We ran MACE-MPA-0 (machine-learned potential) on magnesium metasilicate (C2/m, #12) and found that its volume of the unit cell (20 atoms) is 208.4 Å³. We ran LDA on Co$_2$NiSi$_5$Ti (P3m1, #156) and found that its volume of the unit cell (9 atoms) is 115.3 Å³ and its volume per atom is 12.81 Å³.